formula	space group	functional	result
orthorhombic FeNi2Pt6	No. 69	r2SCAN + spin-orbit coupling	dimensionless magnetic hardness (κ) 1.66; BH_max limit 97 kJ/m³; spin magnetization 0.70 T
monoclinic Fe9Ge	No. 12	r2SCAN + spin-orbit coupling	dimensionless magnetic hardness (κ) 0.19; spin magnetization 2.27 T